Simulation summary

With r²SCAN with spin–orbit coupling, we obtain for conduction electrons in BeCdGe2P4 (I-4) a highest power factor normalised by the relaxation time at 300 K with a Seebeck coefficient of magnitude no less than 100 microvolts per K of 7.5 ×10¹⁰ W/(m K² s).
With HSE06 with spin–orbit coupling, we obtain for conduction electrons in Ag2SiTe2Se (Cmc2_1) a maximum S²σ/τ at 300 K of 6.9 ×10¹⁰ W/(m K² s), a maximum S²σ/τ at 600 K of 15 ×10¹⁰ W/(m K² s) and a maximum S²σ/τ at 900 K of 21 ×10¹⁰ W/(m K² s).
Calculations on LiSr3CeMgCd4As7 (R3m) with DFT-PBEsol yield a magnetic moment per atom of 0.00 Bohr magnetons per atom.
Calculations on BaSrCaMg (Pmm2) ((3+3) SL) with DFT-PBEsol yield a DOS within ~0.4 eV of E_F of 1.176 states/eV per atom.
With PET-OMat-S (machine-learned potential), we obtain for BaPdTe (F-43m) (on the lattice of CaPdTe) (remark: without LO-TO splitting) a top zone-centre optical mode of 170 cm⁻¹.
Calculations on Ti(10-11) on YAlO3(001) with r²SCAN+rVV10 (remark: this method failed a lab check: work of separation) yield a work of separation of 2.73 J m-2.
With DFT-r2SCAN, we obtain for La4TiN5 (I4) an absorption cross section per unit volume of a small sphere in water from 400 to 700 nm of 6.7 μm²/μm³ and an absorption cross section per unit volume of a small sphere in water from 700 to 1350 nm of 9.2 μm²/μm³.
Calculations on an ultrathin sheet of In4S5Br (distant pair) with WC (remark: doubtful) yield an EA of 4.45 eV.
With r²SCAN with spin–orbit coupling, we obtain for electrons in LaP3O9 (C2221) (remark: The electrons are so heavy that they may hop rather than move in bands, which the calculation assumes) an absolute Seebeck coefficient S(T = 300 K) at doping level N = 1e+18 cm⁻³ of -775 μV/K, an absolute Seebeck coefficient S(T = 300 K) at doping level N = 1e+19 cm⁻³ of -576 μV/K, an absolute Seebeck coefficient S(T = 300 K) at doping level N = 1e+20 cm⁻³ of -377 μV/K and an absolute Seebeck coefficient S(T = 300 K) at doping level N = 1e+21 cm⁻³ of -171 μV/K.
With DFT-PBEsol, we obtain for CrB4 (Immm) ((001) biaxial strain, ε = +1.6%) a DOS within ~0.2 eV of E_F of 0.123 states/eV per atom, a strain energy per atom of 7.542 meV per atom and a mean in-plane normal stress in the tension-positive convention of 9.934 GPa.
Calculations on La2As (I4/mmm) with r²SCAN+rVV10 yield a mean atomic volume of 28.5 Å³/atom.
Calculations on Zr2Mn4Ga3C3 (C2/c) with DFT-r2SCAN yield a DOS at E_F of 0.34 per eV per atom.